{"compound": "orthorhombic Rb₂CdO₂", "space_group": "Pbcn", "system": "native O interstitial (Oᵢ)", "method": "r2SCAN", "binding energy of one added O atom [eV]": 0.25, "volume that one added O atom takes up [Å³]": 12.7, "change of the cell's net moment with one O atom added [μB]": 0.00}